Compound  Symmetry  Theory  Result
ordered Sc$_5$Ge$_{1.5}$Si$_{1.5}$  P$\bar{6}$2m  r2SCAN  main component V$_{zz}$ of the EFG tensor at Ge 8.49 ×10²¹ V/m²; EFG asymmetry (Ge) 0.04; magnitude of the Ge quadrupole coupling constant 40.2 MHz; position of the highest-frequency peak in the germanium NQR spectrum 6.70 MHz; main component V$_{zz}$ of the EFG tensor at Si 3.14 ×10²¹ V/m²; EFG asymmetry (Si) 0.09
InClF2  P42/mnm  r2SCAN  main component V$_{zz}$ of the EFG tensor at In 0.91 ×10²¹ V/m²; EFG asymmetry (In) 0.78; magnitude of the In quadrupole coupling constant 17.0 MHz; position of the highest-frequency peak in the indium NQR spectrum 2.69 MHz; main component V$_{zz}$ of the EFG tensor at Cl -13.2 ×10²¹ V/m²; EFG asymmetry (Cl) 0.60
C$_{17}$H$_{14}$N$_4$OS  P$\bar{1}$  r²SCAN+rVV10  main component V$_{zz}$ of the EFG tensor at O -14.8 ×10²¹ V/m²; EFG asymmetry (O) 0.09; magnitude of the O quadrupole coupling constant 9.18 MHz; position of the highest-frequency peak in the oxygen NQR spectrum 2.75 MHz; main component V$_{zz}$ of the EFG tensor at S -22.3 ×10²¹ V/m²; EFG asymmetry (S) 0.77
LaPt5Si3  Cmcm  r2SCAN  main component V$_{zz}$ of the EFG tensor at La 0.76 ×10²¹ V/m²; EFG asymmetry (La) 0.99; magnitude of the La quadrupole coupling constant 3.80 MHz; position of the highest-frequency peak in the lanthanum NQR spectrum 0.727 MHz
Li3Ca2RuO6  C2/m  r2SCAN  main component V$_{zz}$ of the EFG tensor at Ca 2.27 ×10²¹ V/m²; EFG asymmetry (Ca) 0.36; magnitude of the Ca quadrupole coupling constant 2.24 MHz; position of the highest-frequency peak in the calcium NQR spectrum 0.474 MHz; main component V$_{zz}$ of the EFG tensor at Ru 2.15 ×10²¹ V/m²; EFG asymmetry (Ru) 0.48
HgGaSeBr  P3m1  r²SCAN+rVV10  main component V$_{zz}$ of the EFG tensor at Ga -4.79 ×10²¹ V/m²; EFG asymmetry (Ga) 0.00; magnitude of the Ga quadrupole coupling constant 19.8 MHz; position of the highest-frequency peak in the gallium NQR spectrum 9.91 MHz; main component V$_{zz}$ of the EFG tensor at Se -12.9 ×10²¹ V/m²; EFG asymmetry (Se) 0.00
Ca-Fe-Rh compound CaFeRh  Imma  r2SCAN  main component V$_{zz}$ of the EFG tensor at Rh -9.48 ×10²¹ V/m²; EFG asymmetry (Rh) 0.38
MnO(SO4)  Pnma  r²SCAN+U  main component V$_{zz}$ of the EFG tensor at Mn -17.9 ×10²¹ V/m²; EFG asymmetry (Mn) 0.03; magnitude of the Mn quadrupole coupling constant 143 MHz; position of the highest-frequency peak in the manganese NQR spectrum 42.8 MHz; main component V$_{zz}$ of the EFG tensor at S 1.32 ×10²¹ V/m²; EFG asymmetry (S) 0.57
Ni-Pd-Ga compound NiPdGa  Pnma  r2SCAN  main component V$_{zz}$ of the EFG tensor at Ni 1.03 ×10²¹ V/m²; EFG asymmetry (Ni) 0.57; magnitude of the Ni quadrupole coupling constant 4.04 MHz; position of the highest-frequency peak in the nickel NQR spectrum 2.13 MHz; main component V$_{zz}$ of the EFG tensor at Pd -4.12 ×10²¹ V/m²; EFG asymmetry (Pd) 0.62
MnSbSe$_4$  P2/m  r²SCAN+rVV10  main component V$_{zz}$ of the EFG tensor at Mn 0.83 ×10²¹ V/m²; EFG asymmetry (Mn) 0.83; magnitude of the Mn quadrupole coupling constant 6.65 MHz; position of the highest-frequency peak in the manganese NQR spectrum 1.81 MHz; main component V$_{zz}$ of the EFG tensor at Sb 2.38 ×10²¹ V/m²; EFG asymmetry (Sb) 0.39
Sr$_2$ScPd$_4$Ge$_3$ (strontium scandium palladium germanide)  P$\bar{4}$m2  r2SCAN  main component V$_{zz}$ of the EFG tensor at Sr 2.43 ×10²¹ V/m²; EFG asymmetry (Sr) 0.24; magnitude of the Sr quadrupole coupling constant 17.9 MHz; position of the highest-frequency peak in the strontium NQR spectrum 2.97 MHz; main component V$_{zz}$ of the EFG tensor at Sc 3.02 ×10²¹ V/m²; EFG asymmetry (Sc) 0.00
Sr-Ga-Sn compound Sr$_2$GaSn$_3$  Pmm2  r2SCAN  main component V$_{zz}$ of the EFG tensor at Ga -4.36 ×10²¹ V/m²; EFG asymmetry (Ga) 0.07; magnitude of the Ga quadrupole coupling constant 18.0 MHz; position of the highest-frequency peak in the gallium NQR spectrum 9.02 MHz
Ta$_6$TeSe$_2$  C2/m  r²SCAN+rVV10  main component V$_{zz}$ of the EFG tensor at Te 16.9 ×10²¹ V/m²; EFG asymmetry (Te) 0.22
RhY$_2$GeSi  C2/m  r2SCAN  main component V$_{zz}$ of the EFG tensor at Rh 4.70 ×10²¹ V/m²; EFG asymmetry (Rh) 0.27; main component V$_{zz}$ of the EFG tensor at Ge 9.86 ×10²¹ V/m²; EFG asymmetry (Ge) 0.76; magnitude of the Ge quadrupole coupling constant 46.7 MHz; position of the highest-frequency peak in the germanium NQR spectrum 7.41 MHz
C8H8BrNO4S  P-1  r²SCAN+rVV10  main component V$_{zz}$ of the EFG tensor at N -11.9 ×10²¹ V/m²; EFG asymmetry (N) 0.30; magnitude of the N quadrupole coupling constant 5.87 MHz; position of the highest-frequency peak in the nitrogen NQR spectrum 4.84 MHz; main component V$_{zz}$ of the EFG tensor at S 3.92 ×10²¹ V/m²; EFG asymmetry (S) 0.12
C$_{14}$H$_{15}$NO$_5$  P$\bar{1}$  r²SCAN+rVV10  main component V$_{zz}$ of the EFG tensor at N -5.80 ×10²¹ V/m²; EFG asymmetry (N) 0.70; magnitude of the N quadrupole coupling constant 2.87 MHz; position of the highest-frequency peak in the nitrogen NQR spectrum 2.65 MHz
LiBaPuS$_3$ (lithium barium plutonium sulfide)  Cmcm  r2SCAN  main component V$_{zz}$ of the EFG tensor at Li -0.052 ×10²¹ V/m²; EFG asymmetry (Li) 0.05; magnitude of the Li quadrupole coupling constant 0.050 MHz; position of the highest-frequency peak in the lithium NQR spectrum 0.025 MHz; main component V$_{zz}$ of the EFG tensor at Ba 1.75 ×10²¹ V/m²; EFG asymmetry (Ba) 0.46
K2CeTe3O12  R-3m  r2SCAN  main component V$_{zz}$ of the EFG tensor at K 0.21 ×10²¹ V/m²; EFG asymmetry (K) 0.00; magnitude of the K quadrupole coupling constant 0.299 MHz; position of the highest-frequency peak in the potassium NQR spectrum 0.150 MHz; main component V$_{zz}$ of the EFG tensor at Ce -19.7 ×10²¹ V/m²; EFG asymmetry (Ce) 0.00
RbAcW$_2$O$_8$ (rubidium actinium tungsten oxide)  C2/m  r2SCAN  main component V$_{zz}$ of the EFG tensor at Rb -3.04 ×10²¹ V/m²; EFG asymmetry (Rb) 0.61; magnitude of the Rb quadrupole coupling constant 9.82 MHz; position of the highest-frequency peak in the rubidium NQR spectrum 5.20 MHz; main component V$_{zz}$ of the EFG tensor at Ac 10.7 ×10²¹ V/m²; EFG asymmetry (Ac) 0.90
ordered PdGa$_{0.75}$Al$_{0.25}$  R3  r2SCAN  main component V$_{zz}$ of the EFG tensor at Ga -5.60 ×10²¹ V/m²; EFG asymmetry (Ga) 0.18; magnitude of the Ga quadrupole coupling constant 23.1 MHz; position of the highest-frequency peak in the gallium NQR spectrum 11.6 MHz; main component V$_{zz}$ of the EFG tensor at Al -1.97 ×10²¹ V/m²; EFG asymmetry (Al) 0.00
C$_{20}$H$_{32}$Ag$_2$N$_6$O$_6$P$_2$  P$\bar{1}$  r²SCAN+rVV10  main component V$_{zz}$ of the EFG tensor at Ag -13.9 ×10²¹ V/m²; EFG asymmetry (Ag) 0.32; main component V$_{zz}$ of the EFG tensor at P -7.17 ×10²¹ V/m²; EFG asymmetry (P) 0.17
sodium amidoborane  Pbca  r²SCAN+rVV10  main component V$_{zz}$ of the EFG tensor at Na -1.13 ×10²¹ V/m²; EFG asymmetry (Na) 0.52; magnitude of the Na quadrupole coupling constant 2.84 MHz; position of the highest-frequency peak in the sodium NQR spectrum 1.48 MHz; main component V$_{zz}$ of the EFG tensor at B -0.175 ×10²¹ V/m²; EFG asymmetry (B) 0.90
La$_3$Ru$_2$Ge$_4$ (lanthanum ruthenium germanide)  C2/m  r2SCAN  main component V$_{zz}$ of the EFG tensor at Ru 2.41 ×10²¹ V/m²; EFG asymmetry (Ru) 0.00; magnitude of the Ru quadrupole coupling constant 26.8 MHz; position of the highest-frequency peak in the ruthenium NQR spectrum 8.04 MHz
CuAu-I ordered In$_{0.5}$Ga$_{0.5}$As  P$\bar{4}$m2  r²SCAN+rVV10  main component V$_{zz}$ of the EFG tensor at In -2.79 ×10²¹ V/m²; EFG asymmetry (In) 0.00; magnitude of the In quadrupole coupling constant 52.1 MHz; position of the highest-frequency peak in the indium NQR spectrum 8.69 MHz; main component V$_{zz}$ of the EFG tensor at Ga 1.33 ×10²¹ V/m²; EFG asymmetry (Ga) 0.00
Sc2Mg3Pt4  C2/m  r2SCAN  main component V$_{zz}$ of the EFG tensor at Sc 2.97 ×10²¹ V/m²; EFG asymmetry (Sc) 0.16; magnitude of the Sc quadrupole coupling constant 15.8 MHz; position of the highest-frequency peak in the scandium NQR spectrum 3.38 MHz
YNb$_3$S$_6$ (yttrium niobium sulfide)  P6$_3$/mcm  r2SCAN  main component V$_{zz}$ of the EFG tensor at Y -9.12 ×10²¹ V/m²; EFG asymmetry (Y) 0.00; main component V$_{zz}$ of the EFG tensor at S -1.73 ×10²¹ V/m²; EFG asymmetry (S) 0.91; magnitude of the S quadrupole coupling constant 2.90 MHz; position of the highest-frequency peak in the sulfur NQR spectrum 1.64 MHz
Cs$_3$InBr$_6$ (cesium indium bromide)  P4$_2$/m  r²SCAN+rVV10  main component V$_{zz}$ of the EFG tensor at In -2.26 ×10²¹ V/m²; EFG asymmetry (In) 0.19; magnitude of the In quadrupole coupling constant 42.2 MHz; position of the highest-frequency peak in the indium NQR spectrum 7.01 MHz
Na$_2$Y$_2$SnS$_6$ (sodium yttrium tin sulfide)  C2/m  r2SCAN  main component V$_{zz}$ of the EFG tensor at Na -0.48 ×10²¹ V/m²; EFG asymmetry (Na) 0.17; magnitude of the Na quadrupole coupling constant 1.22 MHz; position of the highest-frequency peak in the sodium NQR spectrum 0.612 MHz; main component V$_{zz}$ of the EFG tensor at Y 2.41 ×10²¹ V/m²; EFG asymmetry (Y) 0.04
Cs3NaMnCl6  R-3c  r²SCAN+U+rVV10  main component V$_{zz}$ of the EFG tensor at Cl 4.60 ×10²¹ V/m²; EFG asymmetry (Cl) 0.21; magnitude of the Cl quadrupole coupling constant 9.09 MHz; position of the highest-frequency peak in the chlorine NQR spectrum 4.58 MHz
Sr-Y-Rh compound SrYRh$_4$  F$\bar{4}$3m  r2SCAN  main component V$_{zz}$ of the EFG tensor at Sr 0.00 ×10²¹ V/m²; main component V$_{zz}$ of the EFG tensor at Y 0.00 ×10²¹ V/m²; main component V$_{zz}$ of the EFG tensor at Rh -3.86 ×10²¹ V/m²; EFG asymmetry (Rh) 0.00
Zr$_5$CS$_5$  C2/m  r2SCAN  main component V$_{zz}$ of the EFG tensor at C 2.14 ×10²¹ V/m²; EFG asymmetry (C) 0.20
Tl$_4$CaBr$_6$ (thallium calcium bromide)  R$\bar{3}$c  r²SCAN+rVV10  main component V$_{zz}$ of the EFG tensor at Ca -0.018 ×10²¹ V/m²; EFG asymmetry (Ca) 0.00; magnitude of the Ca quadrupole coupling constant 0.018 MHz; position of the highest-frequency peak in the calcium NQR spectrum 0.004 MHz; main component V$_{zz}$ of the EFG tensor at Br 2.65 ×10²¹ V/m²; EFG asymmetry (Br) 0.89